compound; space group; method; result
ordered Ge₀.₅Si₀.₅O₂; P3₁21; r2SCAN; "heat capacity Cv at 50 K 7.5 J/(mol K); heat capacity Cv at 100 K 19.2 J/(mol K); heat capacity Cv at 200 K 36.6 J/(mol K); heat capacity Cv at 298 K 48.0 J/(mol K); heat capacity Cv at 600 K 64.5 J/(mol K); heat capacity Cv at 1000 K 70.5 J/(mol K)"
VIr3; Pm-3m; r2SCAN; "heat capacity Cv at 50 K 26.0 J/(mol K); heat capacity Cv at 100 K 64.8 J/(mol K); heat capacity Cv at 200 K 88.8 J/(mol K); heat capacity Cv at 298 K 94.4 J/(mol K); heat capacity Cv at 600 K 98.4 J/(mol K); heat capacity Cv at 1000 K 99.2 J/(mol K)"
SrNiAl3; Pnma; r2SCAN; "energy above the hull (EAH) 64 meV per atom; crystal binding energy relative to isolated atoms 3.85 eV per atom; DOS at EF 0.38 per eV per atom; unrenormalised electronic heat capacity coefficient 4.45 mJ/(mol K²); density ρ 3.97 g/cm³"
Y₂NiPt₃Ga₄; P-4m2; r2SCAN; "energy above the hull (EAH) 35 meV per atom; crystal binding energy relative to isolated atoms 5.07 eV per atom; DOS at EF 0.53 per eV per atom; unrenormalised electronic heat capacity coefficient 12.6 mJ/(mol K²); density ρ 10.24 g/cm³; formation energy per atom including spin-orbit coupling -0.932 eV per atom"